Simulation summary

We ran DFT (r2SCAN) on Y2Cu3Ga2 (C2/m, monoclinic) (remark: metallic, and in good metals electrons carry most of the heat) and found that its bulk over shear modulus is 2.15, its longitudinal sound speed is 4.66 km/s, its transverse sound speed is 2.50 km/s, its mean sound speed is 2.79 km/s, its Debye temperature is 318 K and its minimum lattice thermal conductivity is 0.79 W/(m K).
When VP(10-10) [P63/mmc] with a HfTe3(001) [P21/m] overlayer is calculated with r²SCAN+rVV10, the work of separation is 0.57 J/m², the shortest distance across is 2.57 Å and the contact potential is -0.15 eV.
We ran r²SCAN + SOC on electrons in Sc2GeS4 (Pnma) and found that its Seebeck coefficient at 900 K (doping 1e+18 per cm³) is -710 μV/K, its Seebeck coefficient at 900 K (doping 1e+19 per cm³) is -514 μV/K, its Seebeck coefficient at 900 K (doping 1e+20 per cm³) is -318 μV/K and its Seebeck coefficient at 900 K (doping 1e+21 per cm³) is -138 μV/K.
When Na2PbHgCl6 (R3, rhombohedral) is calculated with DFT (r2SCAN), the mean electronic relative permittivity is 3.513 and the long-wavelength refractive index (mean over directions) is 1.874.
When Rh3As2 (P-3m1, trigonal) is calculated with SevenNet-0 (machine-learned potential) (remark: doubtful: the cell is unstable against strain in DFT), the shear modulus (Hill average) is 22.97 GPa, the Young's modulus (Hill average) is 66.02 GPa, the elastic constant C11 is 226.6 GPa, the elastic constant C12 is 192.3 GPa, the elastic constant C13 is 145.9 GPa and the elastic constant C33 is 187.2 GPa.
When CaFe2Ti2(PO4)6 (R3, rhombohedral) is calculated with hybrid DFT (HSE06), the calculated least direct gap is 1.07 eV.
We ran DFT (r2SCAN) on La2Ni6B (R-3m) and found that its formation energy is -0.2 eV/atom.
When Mo6Ni6C (Fd-3m) is calculated with DFT (r2SCAN), the states at the Fermi level per eV per atom of its element (Mo 4d) is 0.93, the states at the Fermi level per eV per atom of its element (Ni 3d) is 1.00 and the states at the Fermi level per eV per atom of its element (C 2p) is 0.095.